Computed values

With DFT-r2SCAN, we obtain for La3Pd (Cmcm, orthorhombic) a computed band gap of 0.00 eV.

With DFT-HSE06, we obtain for MgMnSc4S8 (R3m, rhombohedral) a computed band gap of 2.39 eV.

Calculations on TlHS4 (P-1, triclinic) with DFT-HSE06 yield a computed band gap of 2.45 eV.

Calculations on ordered CdTe0.5Se0.5 (P-4m2, tetragonal) with DFT-HSE06 yield a computed band gap of 1.35 eV.

With GLLB-SC, we obtain for Ca4Bi2O (I4/mmm) (+4.5% biaxial strain in the (100) plane, other dimensions held) a computed band gap of 1.85 eV.

Calculations on La2Pd4Au2Ge (I4/mmm, tetragonal) with DFT-HSE06 yield a computed band gap of 0.00 eV.

With DFT-PBEsol, we obtain for Rh3Zn2As (P-3m1, trigonal) a computed band gap of 0.00 eV.

Calculations on Sn5Te7 (C2/m, monoclinic) with DFT-HSE06 yield a computed band gap of 0.00 eV.

Calculations on La2MnPt3Sb4 (P-4m2, tetragonal) with DFT-r2SCAN yield a computed band gap of 0.00 eV.

With DFT-HSE06, we obtain for Rb2Y2NpO6 (C2/m, monoclinic) a computed band gap of 3.59 eV.

Calculations on BaHoFe4O7 (P1) with DFT-HSE06 (remark: 4f levels left out) yield a computed band gap of 1.93 eV.

Calculations on Ca2As3 (P2/c, monoclinic) with DFT-HSE06 yield a computed band gap of 0.65 eV.

Calculations on an isolated sheet of TaMo3ReS10 (Cm, monoclinic) (2L) with HSE12s yield a computed band gap of 0.70 eV.

Calculations on Pd4Ag2MgZn (P4/mmm) with WC yield a computed band gap of 0.00 eV.

Calculations on SrCaPbZr3O9 (Pnma, orthorhombic) with DFT-HSE06 yield a computed band gap of 4.46 eV.

With DFT-HSE06, we obtain for B2PN (I-42d, tetragonal) a computed band gap of 3.35 eV.